Computed values

1. α-LaI$_{3}$O$_{9}$: r2SCAN meta-GGA B$_{0}$ 41 GPa
2. Cu$_{3}$PtTa$_{2}$ [R-3m]: WC density of states within about 0.2 eV of the Fermi energy 1.110 states/eV per atom
3. CaLaRh2Al4 [Amm2]: r2SCAN meta-GGA abs(C$_{Q}$) for La 31.7 MHz, highest NQR transition frequency for La 6.72 MHz
4. GaHgCl$_{3}$ [P2$_{1}$]: r2SCAN+rVV10 ⟨V$_{Bader}$⟩(Hg) 29.0 Å^3, ⟨V$_{Bader}$⟩(Ga) 12.7 Å^3, ⟨V$_{Bader}$⟩(Cl) 28.3 Å^3
5. In$_{2}$Lu [P6/mmm]: r2SCAN meta-GGA density of states within about 0.4 eV of the Fermi energy 0.369 states/eV per atom
6. Cr$_{2}$Li$_{6}$O$_{7}$ [P-1]: r2SCAN+U effective mass of electrons at an angle of 7° to the crystallographic c axis 4.4 m_0, electron effective mass at 6° from the a axis 43 m_0
7. tetradymite-type Bi$_{2}$Te$_{2}$Se: r2SCAN+rVV10 basal-plane hole effective mass 0.23 m_0, hole effective mass along the c axis 0.31 m_0
8. Au5Sn4 [I4/m]: GGA-PBEsol average volume per atom 23.5 Å3/atom
9. LaTaO4 [Pbca], La 3d core level, reference: fcc lanthanum, in space group 225: r2SCAN meta-GGA core-level shift excluding final-state screening -2.97 eV
10. ScSbV$_{2}$O$_{8}$ [P2]: HSE06 hybrid DFT average distance from the Sc site to its 4 nearest neighbors 1.994 Å
11. PdPtLa$_{2}$P$_{2}$ [P-6m2], $\mathrm{S_{P}}$ (next to 3 Pd), on 1 of 8 sublattice sites: GGA-PBEsol density of states within about 0.4 eV of the Fermi energy 0.499 states/eV per atom
12. Na$_{3}$GdC$_{3}$O$_{9}$ [Ama2]: r2SCAN meta-GGA ⟨q$_{Bader}$⟩(Na) 0.90 e, ⟨q$_{Bader}$⟩(Gd) 2.25 e, ⟨q$_{Bader}$⟩(C) 2.36 e, ⟨q$_{Bader}$⟩(O) -1.34 e
13. Al$_{4}$Cu$_{4}$NiCo [Cm], external pressure of 4.5 GPa: CHGNet 0.3.0 (machine-learned potential) average volume per atom 12.8 Å3/atom
14. Y$_{2}$LaCa [R3m]: r2SCAN meta-GGA formation energy per atom 0.06 eV per atom
15. In$_{2}$La$_{5}$ [C2/c]: r2SCAN meta-GGA formation energy per atom -0.39 eV per atom
16. HfBaGe$_{2}$O$_{7}$ [C2], 300 K: r2SCAN meta-GGA cubic anharmonic force as a percentage of the harmonic force at classical thermal displacements 15, four-phonon share of heat-carrying phonon scattering in per cent 7, off-diagonal contribution to lattice thermal conductivity in percent 6